Calculated properties

Formula & Symmetry & Method & Result & lab value \\
\hline
Ba$_{6}$RhSe$_{2}$Br$_{3}$ & No. 12 & r2SCAN+rVV10 & μ$_{0M}$ 0.046 T; spin polarization ratio at the Fermi level 36 % & - \\
Ti$_{8}$CoAg$_{3}$ & No. 123 & DFT-r2SCAN & μ$_{0M}$ 0.033 T; spin polarization ratio at the Fermi level 4 % & - \\
Ni2Ga2O5 & C2 & r2SCAN+U & μ$_{0M}$ 0.13 T; energy gain of the FM state over the most stable alternative spin configuration -43 meV per magnetic atom & - \\
Mn$_{3}$Cl$_{7}$F & No. 8 & r2SCAN+U+rVV10 & μ$_{0M}$ 0.63 T; spin polarization ratio at the Fermi level 100 % & - \\
PuIBrCl & No. 44 & r2SCAN+rVV10 & μ$_{0M}$ 0.40 T & - \\
CeCr$_{3}$(BO$_{3}$)$_{4}$ & No. 155 & r2SCAN+U & μ$_{0M}$ 0.59 T & - \\
BaLa$_{2}$VN$_{4}$ & No. 63 & DFT-r2SCAN & μ$_{0M}$ 0.034 T; spin polarization ratio at the Fermi level 38 % & - \\
Ba$_{2}$NpRuO$_{6}$ & No. 225 & DFT-r2SCAN & μ$_{0M}$ 0.081 T & - \\
MgNb$_{3}$Fe$_{8}$ & No. 160 & DFT-r2SCAN & μ$_{0M}$ 1.13 T; spin polarization ratio at the Fermi level 19 % & - \\
Sr6PdAu & R-3 & DFT-r2SCAN & μ$_{0M}$ 0.009 T; spin polarization ratio at the Fermi level 5 % & - \\
Ti$_{2}$FeRu$_{2}$Rh$_{3}$B$_{2}$ & No. 55 & DFT-r2SCAN & μ$_{0M}$ 0.42 T; spin polarization ratio at the Fermi level 33 % & Ti2FeRu2Rh3B2 (P4/mbm): saturation moment per atom 0.22 μB (5 K, at 7 T) \\
In$_{6}$Ge$_{2}$IrO$_{8}$ & No. 225 & DFT-r2SCAN & μ$_{0M}$ 0.029 T; spin polarization ratio at the Fermi level 56 % & - \\
Ba3Mo2O2(PO4)4 & P-1 & r2SCAN+U & μ$_{0M}$ 0.059 T & - \\
Fe$_{5}$ZnGa$_{2}$ & No. 139 & DFT-r2SCAN & μ$_{0M}$ 1.46 T; spin polarization ratio at the Fermi level -18 % & - \\
FeF$_{4}$ & No. 14 & r2SCAN+U & μ$_{0M}$ 0.00 T; energy gain of the FM state over the most stable alternative spin configuration -15 meV per magnetic atom & - \\
Sr$_{3}$Ca$_{4}$Bi$_{4}$ & No. 71 & r2SCAN+rVV10 & μ$_{0M}$ 0.059 T; spin polarization ratio at the Fermi level 99 % & - \\
monoclinic IrAg$_2$NaCl$_8$ & P2/m, monoclinic & r2SCAN+rVV10 & μ$_{0M}$ 0.083 T; spin polarization ratio at the Fermi level -71 % & - \\
Ba$_{2}$PdIr$_{3}$O$_{12}$ & No. 166 & DFT-r2SCAN & μ$_{0M}$ 0.001 T; spin polarization ratio at the Fermi level -2 % & - \\
V$_{3}$Fe$_{2}$ & No. 123 & DFT-r2SCAN & μ$_{0M}$ 0.24 T; spin polarization ratio at the Fermi level 15 % & - \\
Ba6Au2N & P21/c & DFT-r2SCAN & μ$_{0M}$ 0.018 T; spin polarization ratio at the Fermi level 8 % & - \\
Ca$_{2}$La & No. 63 & DFT-r2SCAN & μ$_{0M}$ 0.084 T; spin polarization ratio at the Fermi level 21 % & - \\
Tl2AgCrI6 & R3 & r2SCAN+U+rVV10 & μ$_{0M}$ 0.098 T & - \\
Mg$_{2}$VNi$_{9}$ & No. 123 & DFT-r2SCAN & μ$_{0M}$ 0.20 T; spin polarization ratio at the Fermi level -66 % & - \\
K$_{2}$MnSi$_{3}$O$_{8}$ & No. 1 & r2SCAN+U & μ$_{0M}$ 0.28 T & - \\
UOSeBr & No. 160 & r2SCAN+rVV10 & μ$_{0M}$ 0.13 T & - \\
Sr$_{2}$LaUO$_{6}$ & No. 14 & r2SCAN+U & μ$_{0M}$ 0.071 T & - \\
Ca$_{5}$Al & No. 62 & DFT-r2SCAN & μ$_{0M}$ 0.022 T; spin polarization ratio at the Fermi level -3 % & - \\
Zr$_{2}$Co$_{2}$Ga & No. 71 & DFT-r2SCAN & μ$_{0M}$ 0.23 T; spin polarization ratio at the Fermi level 24 % & - \\
triclinic MoFeMn$_2$O$_6$ & P1, triclinic & r2SCAN+U & μ$_{0M}$ 0.42 T & - \\
Fe$_{4}$Ir$_{2}$AlSi & No. 115 & DFT-r2SCAN & μ$_{0M}$ 1.24 T; spin polarization ratio at the Fermi level -28 % & - \\
Ti2FeCoPt2Al2 & P-4m2 & DFT-r2SCAN & μ$_{0M}$ 0.022 T; spin polarization ratio at the Fermi level 14 % & - \\
Tl$_{3}$NpBr$_{2}$F$_{6}$ & No. 164 & DFT-r2SCAN & μ$_{0M}$ 0.083 T & - \\